crystal  symmetry  functional  magnetic moment per atom [μ_B/atom]
SnFe₄Lu₂GeSi₂  Amm2  DFT-r2SCAN  1.01
Sn₂Am₂O₇  Fd-3m  DFT-r2SCAN  1.09